Calculated properties

tetragonal CaNiO₂ (space group P4/mmm, #123) was studied in MACE-MPA-0 (machine-learned potential), where its cell volume per atom equals 12.1 Å3/atom. monoclinic Hg₃Zn₃Se₄Te₂ (space group Cm, #8) was studied in r2SCAN meta-GGA (remark: without LO-TO splitting), where its top zone-centre optical mode equals 205 cm-1. orthorhombic Ca₂Rh₄IrB₄ (space group Fmmm, #69) was studied in r2SCAN meta-GGA, where its absorption cross section per unit volume of a small sphere in water from 400 to 700 nm equals 17 μm²/μm³ and its absorption cross section per unit volume of a small sphere in water from 700 to 1350 nm equals 4.6 μm²/μm³. Within r2SCAN meta-GGA, the (210) surface plane of cubic CoSeS (space group P2₁3, #198) is found to have a work function φ of 5.27 eV. Within r2SCAN meta-GGA, triclinic AuInGa₂O₆ (space group P-1, #2) is found to have a crystal density of 8.10 g/cm³, a decomposition energy ΔEd (compound minus competing phases) of 14 meV per atom and a cohesive energy per atom of 4.39 eV atom⁻¹. Within r2SCAN meta-GGA, orthorhombic CsBa₂BiO₅ (space group Immm, #71) is found to have an avg. Bader charge (Cs) of 0.83 e, an avg. Bader charge (Ba) of 1.55 e, an avg. Bader charge (Bi) of 2.50 e and an avg. Bader charge (O) of -1.29 e. alpha-bismuth telluride (-1.5% uniaxial strain along [11-20]) was studied in HSE06+D3(BJ), where its calculated Eg equals 0.60 eV. In the lab, unstrained Bi2Te3 (trigonal, R-3m) shows a band gap of 0.13 eV. The (100) surface of CsRbH2Cl4 (space group I422) (3.6 Å film) was studied in HISS+SOC, where its calculated Eg^dir equals 6.986 eV. monoclinic CaAuO₂ (space group C2/m, #12) (on the lattice of SrAuO2) was studied in mBJ, where its calculated Eg^dir equals 2.000 eV. tetragonal BaLaN (space group P4/nmm, #129) was studied in r2SCAN meta-GGA (remark: doubtful: differences from other cells or methods may come from unequal k-meshes, smearings or other settings), where its wavenumber of the lowest-lying optical phonon at the Brillouin zone centre (negative if imaginary) equals 39.64 cm-1. Within r2SCAN meta-GGA, trigonal NaLiRuCl₆ (space group P-31c, #163) is found to have an energy above the convex hull of 15 meV per atom, a cohesive energy per atom of 3.19 eV atom⁻¹ and a crystal density of 2.76 g/cm³. Within r2SCAN meta-GGA, tetragonal Ta₄W₃ (space group I4/mmm, #139) is found to have an orbital-resolved DOS at EF for Ta 5d (eV⁻¹ per Ta atom) of 0.72 and an orbital-resolved DOS at EF for W 5d (eV⁻¹ per W atom) of 0.64. Within r2SCAN meta-GGA, monoclinic TlPm(SeO₃)₂ (space group C2/c, #15) (remark: 4f levels left out) is found to have an energy above the convex hull of 7 meV per atom, a crystal density of 5.93 g/cm³ and a SOC-corrected formation energy of -1.660 eV atom⁻¹. Within r2SCAN meta-GGA, Fe3Pt4Cu (space group P4/mmm) is found to have a magnitude of the Fe spin magnetic moment with spin-orbit coupling of 3.30 Bohr magnetons and a net spin moment with SOC of 10.86 μB per formula unit. Within r2SCAN meta-GGA, NaNb2CN2 (space group P63/mmc) is found to have a cell volume per atom of 11.8 Å3/atom. monoclinic Mg₃Te₂Se (space group Cc, #9) was studied in r2SCAN+rVV10, where its formation enthalpy equals -1.16 eV atom⁻¹. Within r2SCAN with HSE06's shift, non-crystalline SiPTiBOx (Si:P:Ti:B = 50:20:16:14) (remark: a learned potential made the glass) is found to have a calculated optical band gap Eg from the Tauc plot of 4.782 eV and a real part of the refractive index at 633 nm of 1.598. The 99Ru Mössbauer spectrum of rhombohedral Sc₄RuPd₂In (space group R-3m, #166) was studied in r2SCAN meta-GGA, where its Ru Mössbauer isomer shift with respect to ruthenium metal equals 0.07 mm/s, its Mössbauer quadrupole coupling of ruthenium equals 0.33 mm/s, its zz component of the Ru electric-field-gradient tensor in its principal axis system equals 4.21 ×10²¹ V/m² and its Ru quadrupolar asymmetry parameter ηQ equals 0.00. tetragonal Ni₂MnGa (space group I4/mmm, #139) was studied in DFT (PBEsol), where its current-weighted average electron MFP ⟨ℓ⟩ at room temperature equals 16 nm and its current spin polarization (majority spin positive) equals 73 %. Within r2SCAN meta-GGA, tetragonal NaPuW₂O₈ (space group I-4, #82) is found to have an electron effective mass in the ab plane of 14 m_e. Within SevenNet-0 (machine-learned potential), the (001) surface of CoGaGe (space group P4/nmm) (10.9 Å film) is found to have a surface energy per unit area of 0.47 J m⁻². The (100) surface plane of tetragonal MgLaCuGa₂ (space group I-4m2, #119) (8.5 Å film) was studied in SG4, where its density of states within about 0.2 eV of the Fermi energy equals 0.495 states/eV per atom. Within HSE06 hybrid DFT, LiMnV(PO4)2F2 (space group P1) is found to have a highest Mn on-site moment magnitude within atom-centered spheres of 3.34 Bohr magnetons and a highest V on-site moment magnitude within atom-centered spheres of 0.77 Bohr magnetons. Within r2SCAN+U, triclinic Na₁₀Mn₂O₉ (space group P-1, #2) is found to have a μ_Mn of 2.38 Bohr magnetons. monoclinic sodium calcium sulfate (space group C2/c, #15) was studied in r2SCAN meta-GGA, where its vibrational contribution to the free energy at 50 K equals 84 meV per atom, its vibrational contribution to the free energy at 100 K equals 82 meV per atom, its vibrational contribution to the free energy at 200 K equals 72 meV per atom, its vibrational contribution to the free energy at 298 K equals 54 meV per atom, its vibrational contribution to the free energy at 600 K equals -33 meV per atom and its vibrational contribution to the free energy at 1000 K equals -199 meV per atom. Pr2O2S (space group P-3m1) was studied in r2SCAN meta-GGA, where its vibrational contribution to the free energy at 50 K equals 47 meV per atom, its vibrational contribution to the free energy at 100 K equals 45 meV per atom, its vibrational contribution to the free energy at 200 K equals 32 meV per atom, its vibrational contribution to the free energy at 298 K equals 10 meV per atom, its vibrational contribution to the free energy at 600 K equals -96 meV per atom and its vibrational contribution to the free energy at 1000 K equals -296 meV per atom. Within r2SCAN meta-GGA, Co3Ge (space group Fm-3m) is found to have a reflection dip wavelength λ_dip of 460 nm and a reflectance at the dip minimum of 40 %. Nb4Mn4Ni4Al3Ga (space group P-43m) was studied in r2SCAN meta-GGA, where its polycrystalline Poisson's ratio ν (Hill average) equals 0.341, its polycrystalline P-wave velocity equals 6.247 km/s, its vt (polycrystal) equals 3.071 km/s and its Debye temperature ΘD from the average sound velocity equals 434.8 K. triclinic C₂₂H₂₄O₁₆Sm₂ (space group P-1, #2) was studied in r2SCAN+rVV10, where its modulus of rigidity equals 12.2 GPa, its elastic modulus equals 32.3 GPa, its lateral contraction ratio ν equals 0.32, its crystal density equals 2.26 g/cm³, its bulk modulus of elasticity equals 28.1 GPa and its elastic anisotropy (universal index) equals 5.3. SrRuIrB2 (space group I-4m2) was studied in r2SCAN meta-GGA, where its zz component of the Sr electric-field-gradient tensor in its principal axis system equals -10.8 ×10²¹ V/m², its Sr quadrupolar asymmetry parameter ηQ equals 0.00, its magnitude of CQ(Sr) equals 79.9 MHz, its max. NQR freq. (Sr) equals 13.3 MHz, its zz component of the Ru electric-field-gradient tensor in its principal axis system equals 13.5 ×10²¹ V/m² and its Ru quadrupolar asymmetry parameter ηQ equals 0.00. CaRu2SiP (space group I4mm) was studied in r2SCAN meta-GGA, where its a-axis resistivity at room temperature equals 29 micro-ohm cm and its resistivity ρc at room temperature equals 24 micro-ohm cm. Within r2SCAN+rVV10, monoclinic Ag₂Te₂Se (space group C2/m, #12) is found to have a bulk elastic modulus of 60 GPa.